DFT results

compound  symmetry  theory  N_4d(EF) of Pd in states/(eV·Pd atom)  N_5d(EF) of Au in states/(eV·Au atom)
Mg₄Pd₃Au₂  C2/m  r2SCAN  0.17  0.047